Computed values

| Crystal | Symmetry | Theory | Remark | Result |
|---|---|---|---|---|
| In2S3 (indium(III) sulfide) | #59 | PBE | - | conventional cell volume (10 atoms) 302.6 Å³ |
| ScCuSn | #186 | r2SCAN | - | unit-cell volume (6 atoms) 114.5 Å³ |
| Ni4In3Sn3 | #156 | r2SCAN | - | unit-cell volume 186.7 Å³; number of formula units Z 1 |
| BaHfV2O8 | C2/m | r2SCAN | - | unit cell volume 392.2 Å³; number of atoms in the cell 24; volume per atom 16.34 Å³ |
| PtPd2Al | #123 | rMS-RPBEl | - | cell volume V (Z = 1) 57.81 Å³ |
| TiPtS2Se2 | P-3m1 | GFN1-xTB (tight binding) | doubtful: it relaxed to a cell whose proportions differ from the given one's by over 8% | unit cell volume (Z = 1) 106.8 Å³; volume per atom 17.79 Å³ |
| SrTiO2Se | #25 | LDA | - | volume of the conventional unit cell 83.38 Å³; number of formula units Z 1; volume per atom 16.68 Å³ |
| K2AgSb | #63 | r2SCAN | - | cell volume V 548.0 Å³; number of atoms in the cell 16 |